Pb5Zr4TiO15 (space group Cm)
functional: DFT-r2SCAN
electron effective mass along [001]: 3.0 m0
electron effective mass along b: 3.0 m0
electron effective mass m* parallel to the reciprocal axis a*: 3.6 m0

film of Pnma NiGe(101) on P21/m Ir4Si5(001)
functional: r2SCAN+rVV10
work of separation (WoS): 2.86 J/m2
shortest distance across the interface: 2.16 Å
work function of NiGe minus that of Ir4Si5: 0.40 eV